{"formula": "amorphous Ge30Ga25Sn25W20 oxide", "xc": "r2SCAN+rVV10", "remark": "a learned potential made the glass", "vibrational entropy S_vib at 300 K [k_B per atom]": 2.38, "zero-point energy [meV/atom]": 74.3}
{"formula": "tetragonal Ca2MgAg3Sn4", "sg": "P-4m2, #115", "xc": "r2SCAN meta-GGA", "energy above hull (E_hull) [meV/atom]": 42, "crystal binding energy relative to isolated atoms [eV atom⁻¹]": 3.10, "D(EF) [per eV per atom]": 0.32, "unenhanced Sommerfeld coefficient γ [mJ/(mol K²)]": 7.5, "mass density [g/cc]": 6.10, "formation enthalpy with spin-orbit coupling [eV atom⁻¹]": -0.345}
{"formula": "monoclinic NbCoNi6", "sg": "C2/m, #12", "xc": "r2SCAN meta-GGA", "energy above hull (E_hull) [meV/atom]": 59, "crystal binding energy relative to isolated atoms [eV atom⁻¹]": 4.97, "D(EF) [per eV per atom]": 0.80, "unenhanced Sommerfeld coefficient γ [mJ/(mol K²)]": 15.12, "mass density [g/cc]": 9.20}
{"formula": "orthorhombic LaMg2InSn", "sg": "Cmcm, #63", "xc": "r2SCAN meta-GGA", "energy above hull (E_hull) [meV/atom]": 101, "crystal binding energy relative to isolated atoms [eV atom⁻¹]": 3.03, "D(EF) [per eV per atom]": 0.34, "unenhanced Sommerfeld coefficient γ [mJ/(mol K²)]": 4.05, "mass density [g/cc]": 5.31, "formation enthalpy with spin-orbit coupling [eV atom⁻¹]": -0.428}
{"formula": "trigonal ordered Mg0.2Zn0.8Te", "sg": "P3m1, #156", "xc": "r2SCAN+rVV10", "vibrational entropy at 50 K [J/(mol K)]": 14.0, "vibrational entropy at 100 K [J/(mol K)]": 33.8, "vibrational entropy at 200 K [J/(mol K)]": 62.6, "vibrational entropy at 298 K [J/(mol K)]": 81.2, "vibrational entropy at 600 K [J/(mol K)]": 115.2, "vibrational entropy at 1000 K [J/(mol K)]": 140.6}
{"formula": "rhombohedral K2SrNb6Cl18", "sg": "R-3, #148", "xc": "r2SCAN meta-GGA", "molar heat capacity at constant volume at 50 K [J/(mol K)]": 186, "molar heat capacity at constant volume at 100 K [J/(mol K)]": 394, "molar heat capacity at constant volume at 200 K [J/(mol K)]": 570, "molar heat capacity at constant volume at 298 K [J/(mol K)]": 624, "molar heat capacity at constant volume at 600 K [J/(mol K)]": 659, "molar heat capacity at constant volume at 1000 K [J/(mol K)]": 670}
{"formula": "LaBiO3", "sg": "R-3", "xc": "r2SCAN meta-GGA", "vibrational entropy at 50 K [J/(mol K)]": 20.0, "vibrational entropy at 100 K [J/(mol K)]": 50.5, "vibrational entropy at 200 K [J/(mol K)]": 104.5, "vibrational entropy at 298 K [J/(mol K)]": 145.0, "vibrational entropy at 600 K [J/(mol K)]": 225.5, "vibrational entropy at 1000 K [J/(mol K)]": 288.0}
{"formula": "orthorhombic Mg3CaO4", "sg": "Pmmm, #47", "xc": "r2SCAN meta-GGA", "lowest ω_opt(Γ) (< 0 if imaginary) [1/cm]": 138.3, "mean linear expansion coefficient α at 300 K [×10⁻⁶ K⁻¹]": 12.12, "thermodynamic Grüneisen parameter γth at 300 K": 1.790, "Cp at 300 K [J/(mol K)]": 158.00, "S(298.15 K) [J/(mol K)]": 130.32}
{"formula": "hexagonal FeAl6Si2(10-10)", "sg": "P-62m, #189", "case": "slab thickness = 11.5 Å", "xc": "PBEsol+DMFT", "Sommerfeld coefficient γ [mJ/(mol K²)]": 6.255}
{"formula": "cubic ordered Mg0.5Zn0.5Rh", "sg": "Fm-3m, #225", "xc": "r2SCAN meta-GGA", "energy above hull (E_hull) [meV/atom]": 7, "crystal binding energy relative to isolated atoms [eV atom⁻¹]": 3.97, "D(EF) [per eV per atom]": 0.48, "unenhanced Sommerfeld coefficient γ [mJ/(mol K²)]": 2.26, "mass density [g/cc]": 8.80}
{"formula": "Ba2GaGe", "sg": "P21/m", "xc": "r2SCAN meta-GGA", "energy above hull (E_hull) [meV/atom]": 32, "crystal binding energy relative to isolated atoms [eV atom⁻¹]": 3.31, "D(EF) [per eV per atom]": 0.08, "unenhanced Sommerfeld coefficient γ [mJ/(mol K²)]": 0.76, "mass density [g/cc]": 5.04}
{"formula": "hexagonal Mg2Ir12Si7", "sg": "P-6, #174", "xc": "r2SCAN meta-GGA", "energy above hull (E_hull) [meV/atom]": 24, "crystal binding energy relative to isolated atoms [eV atom⁻¹]": 6.43, "D(EF) [per eV per atom]": 0.25, "unenhanced Sommerfeld coefficient γ [mJ/(mol K²)]": 12.2, "mass density [g/cc]": 13.85, "formation enthalpy with spin-orbit coupling [eV atom⁻¹]": -0.618}
{"formula": "monoclinic UCCl", "sg": "C2/m, #12", "xc": "r2SCAN+rVV10", "energy above hull (E_hull) [meV/atom]": 0.0, "crystal binding energy relative to isolated atoms [eV atom⁻¹]": 6.22, "D(EF) [per eV per atom]": 0.07, "unenhanced Sommerfeld coefficient γ [mJ/(mol K²)]": 0.48, "mass density [g/cc]": 7.93, "formation enthalpy with spin-orbit coupling [eV atom⁻¹]": -1.214}
{"formula": "amorphous 70.1SiO2·19.5Na2O·10.4Al2O3", "xc": "r2SCAN+rVV10", "remark": "a learned potential made the glass", "vibrational entropy S_vib at 300 K [k_B per atom]": 2.02, "zero-point energy [meV/atom]": 91.5}
{"formula": "tetragonal Hf5SnGe2", "sg": "I4/mcm, #140", "xc": "r2SCAN meta-GGA", "energy above hull (E_hull) [meV/atom]": 52, "crystal binding energy relative to isolated atoms [eV atom⁻¹]": 5.97, "D(EF) [per eV per atom]": 0.82, "unenhanced Sommerfeld coefficient γ [mJ/(mol K²)]": 15.36, "mass density [g/cc]": 12.07, "formation enthalpy with spin-orbit coupling [eV atom⁻¹]": -0.617}
{"formula": "trigonal Ti4MoCo", "sg": "P-3m1, #164", "case": "double counting: fixed, bands: r2scan, kelvin: 600", "xc": "r2SCAN+DMFT at 600 K with a fixed double counting", "proportion of states on the magnetic ions at the poorer edge of the DMFT band gap, defined as 0 if the gap is absent or set by a broad band [%]": 0.00, "electronic heat capacity coefficient by DMFT [mJ/(mol K²)]": 15.90}
{"formula": "Rh", "xc": "r2SCAN meta-GGA", "mean linear expansion coefficient α at 300 K [×10⁻⁶ K⁻¹]": 8.201, "thermodynamic Grüneisen parameter γth at 300 K": 2.371, "Cp at 300 K [J/(mol K)]": 24.82, "S(298.15 K) [J/(mol K)]": 31.52, "measured": "linear thermal expansion coefficient = 8 10⁻⁶/K (at STP), Grüneisen parameter = 2.29 (298 K), heat capacity = 24.9 J/(mol K) (300 K), standard entropy = 31.8 J/(mol K) (fcc, 298 K)"}
{"formula": "monoclinic CsH2PO3", "sg": "P21/c, #14", "xc": "r2SCAN meta-GGA", "molar heat capacity at constant volume at 50 K [J/(mol K)]": 43.4, "molar heat capacity at constant volume at 100 K [J/(mol K)]": 64.4, "molar heat capacity at constant volume at 200 K [J/(mol K)]": 84.0, "molar heat capacity at constant volume at 298 K [J/(mol K)]": 100.1, "molar heat capacity at constant volume at 600 K [J/(mol K)]": 133.7, "molar heat capacity at constant volume at 1000 K [J/(mol K)]": 152.6}
{"formula": "Y2Ru2Ga2C", "sg": "C2/m", "xc": "r2SCAN meta-GGA", "energy above hull (E_hull) [meV/atom]": 0.0, "crystal binding energy relative to isolated atoms [eV atom⁻¹]": 5.53, "D(EF) [per eV per atom]": 0.38, "unenhanced Sommerfeld coefficient γ [mJ/(mol K²)]": 6.30, "mass density [g/cc]": 7.11}
{"formula": "hexagonal Mg3AuGa3Ge2", "sg": "P-62m, #189", "xc": "r2SCAN meta-GGA", "energy above hull (E_hull) [meV/atom]": 40, "crystal binding energy relative to isolated atoms [eV atom⁻¹]": 2.98, "D(EF) [per eV per atom]": 0.23, "unenhanced Sommerfeld coefficient γ [mJ/(mol K²)]": 4.95, "mass density [g/cc]": 6.32, "formation enthalpy with spin-orbit coupling [eV atom⁻¹]": -0.236}
{"formula": "NiSn with Pt on 4 of 10 Ni sites", "xc": "r2SCAN meta-GGA", "ΔV/V on formation from the elements [%]": -8.31, "formation energy relative to the pure elements [eV/atom]": -0.4454, "ΔE vs. competing phases [eV/atom]": -0.0139}
{"formula": "orthorhombic MnInCrS4", "sg": "Imma, #74", "xc": "r2SCAN meta-GGA", "molar heat capacity at constant volume at 50 K [J/(mol K)]": 32.2, "molar heat capacity at constant volume at 100 K [J/(mol K)]": 85.4, "molar heat capacity at constant volume at 200 K [J/(mol K)]": 140.0, "molar heat capacity at constant volume at 298 K [J/(mol K)]": 157.5, "molar heat capacity at constant volume at 600 K [J/(mol K)]": 170.1, "molar heat capacity at constant volume at 1000 K [J/(mol K)]": 172.9}
{"formula": "tetragonal TiTaSb(0 0 1)", "sg": "I4/mmm, #139", "case": "slab thickness = 7.1 Å", "xc": "PBEsol+DMFT", "Sommerfeld coefficient γ [mJ/(mol K²)]": 5.457}
{"formula": "ScPt5Si", "sg": "P4/mmm", "xc": "r2SCAN meta-GGA", "energy above hull (E_hull) [meV/atom]": 0.0, "crystal binding energy relative to isolated atoms [eV atom⁻¹]": 6.32, "D(EF) [per eV per atom]": 0.31, "unenhanced Sommerfeld coefficient γ [mJ/(mol K²)]": 5.11, "mass density [g/cc]": 15.89, "formation enthalpy with spin-orbit coupling [eV atom⁻¹]": -0.976}
{"formula": "monoclinic Ba2CaCuMn2F14", "sg": "C2/c, #15", "xc": "r2SCAN+U", "molar heat capacity at constant volume at 50 K [J/(mol K)]": 96, "molar heat capacity at constant volume at 100 K [J/(mol K)]": 228, "molar heat capacity at constant volume at 200 K [J/(mol K)]": 370, "molar heat capacity at constant volume at 298 K [J/(mol K)]": 428, "molar heat capacity at constant volume at 600 K [J/(mol K)]": 478, "molar heat capacity at constant volume at 1000 K [J/(mol K)]": 492}
{"formula": "trigonal VRu2TiN4", "sg": "P3m1, #156", "xc": "PBEsol+DMFT", "Sommerfeld coefficient γ [mJ/(mol K²)]": 9.360}
{"formula": "CsCeCoS3", "sg": "Cmcm", "xc": "r2SCAN+rVV10", "energy above hull (E_hull) [meV/atom]": 0.0, "crystal binding energy relative to isolated atoms [eV atom⁻¹]": 4.82, "D(EF) [per eV per atom]": 0.36, "unenhanced Sommerfeld coefficient γ [mJ/(mol K²)]": 5.10, "mass density [g/cc]": 4.36}
{"formula": "hexagonal SmCo4B", "sg": "P6/mmm, #191", "xc": "r2SCAN meta-GGA", "D(EF) [per eV per atom]": 0.53, "unenhanced Sommerfeld coefficient γ [mJ/(mol K²)]": 7.50, "mass density [g/cc]": 8.76, "total magnetization excluding 4f moments [μB per formula unit]": 4.4}
{"formula": "cubic LiBa2Pb6", "sg": "Fm-3m, #225", "xc": "r2SCAN meta-GGA", "energy above hull (E_hull) [meV/atom]": 11, "crystal binding energy relative to isolated atoms [eV atom⁻¹]": 3.00, "D(EF) [per eV per atom]": 0.30, "unenhanced Sommerfeld coefficient γ [mJ/(mol K²)]": 6.39, "mass density [g/cc]": 8.69, "formation enthalpy with spin-orbit coupling [eV atom⁻¹]": -0.536}
{"formula": "tetragonal Ta4Mo(1 0 0)", "sg": "I4/m, #87", "case": "slab thickness = 7.3 Å", "xc": "PBEsol+DMFT", "Sommerfeld coefficient γ [mJ/(mol K²)]": 11.795}
{"formula": "cubic Ni3Si", "sg": "Pm-3m, #221", "xc": "r2SCAN, harmonic", "edge wavenumber ratio ν_high/ν_low for the first gap in the r2SCAN lattice vibration spectrum (1 in the absence of a gap)": 1, "r2SCAN ZPE [meV/atom]": 43.4, "entropy of lattice vibrations at 298 K at the r2SCAN level [J/(mol K)]": 100.0}
{"formula": "γ-TiAl", "sg": "P4/mmm", "xc": "PBEsol+DMFT", "Sommerfeld coefficient γ [mJ/(mol K²)]": 5.800}